Computed values

| Formula | Symmetry | Case | Functional | Mean outward displacement of first-shell atoms from the defect site [angstrom] | Maximum host-atom displacement Δr$_{max}$ [angstrom] |
|---|---|---|---|---|---|
| TiMnGaC | P$\bar{6}$m2 | neutral titanium vacancy defect, 32 atoms/cell | r2SCAN | 0.009 | 0.091 |
| Fe$_6$ZnInN$_2$ | Fm$\bar{3}$m | neutral iron on the indium site, 40 atoms/cell | PBEsol | -0.067 | 0.067 |
| TaCu$_3$Zn$_2$ | P4/mmm | neutral zinc vacancy defect, 24 atoms/cell | r2SCAN | -0.052 | 0.096 |
| Al6AsSb5 | Cm | neutral As-on-Al antisite (site 5 of 6), 48-atom cell | HSE06 | 0.115 | 0.247 |
| CeCo₁₂B₆ | R-3m | neutral vacancy on the cobalt sublattice (V_Co) (4-fold site), calculated in a cell of 38 atoms | PBEsol | -0.041 | 0.055 |
| HfTi$_4$S$_{10}$ | P$\bar{3}$m1 | neutral sulfur vacancy defect (site 5 of 5), 45 atoms/cell | r2SCAN+D3(BJ) | 0.005 | 0.058 |
| NiIn$_5$ | I4/mcm | neutral nickel vacancy defect, 24 atoms/cell | r2SCAN | 0.001 | 0.050 |
| Ga4Al4As7Sb | Cm | neutral As vacancy (site 3 of 7), 32-atom cell | r2SCAN | -0.138 | 0.651 |
| SiGe | P1 | neutral Si vacancy (site 4 of 7), 28-atom cell | r2SCAN | -0.174 | 0.260 |
| Sc$_5$S$_7$ | C2/m | neutral sulfur vacancy defect (site 2 of 4), 36 atoms/cell | r2SCAN | 0.048 | 0.131 |
| BaHAt | P4/nmm | neutral hydrogen vacancy defect, 24 atoms/cell | r2SCAN | 0.045 | 0.045 |
| Pb$_8$S$_3$SeTe$_4$ | R$\bar{3}$m | neutral tellurium vacancy defect (site 1 of 2), 32 atoms/cell | r2SCAN | -0.152 | 0.152 |
| YScHf2P4 | P2/m | neutral Hf-on-Sc antisite, 32-atom cell | r2SCAN | -0.019 | 0.032 |
| Hf$_4$ZnGaN$_2$ | P$\bar{6}$m2 | neutral zinc vacancy defect, 32 atoms/cell | r2SCAN | -0.025 | 0.135 |
| CuMnSnSe4 | Imma | neutral Mn vacancy, 28-atom cell | r2SCAN | 0.020 | 0.206 |
| BaPtZn | P6$_3$/mmc | neutral barium vacancy defect (site 2 of 2), 36 atoms/cell | r2SCAN | -0.050 | 0.264 |
| Cu$_6$NbO$_8$ | Fm$\bar{3}$m | neutral copper vacancy defect, 30 atoms/cell | r2SCAN | 0.186 | 0.215 |
| TiTaFeCo | F$\bar{4}$3m | neutral tantalum on the iron site, 32 atoms/cell | r2SCAN | 0.051 | 0.061 |
| HfZrAu2Ge4 | P4mm | neutral Zr vacancy, 32-atom cell | r2SCAN | -0.060 | 0.079 |
| KHTeOF$_4$ | P2$_1$ | neutral fluorine vacancy defect (site 3 of 4), 32 atoms/cell | HSE06 | -0.172 | 0.347 |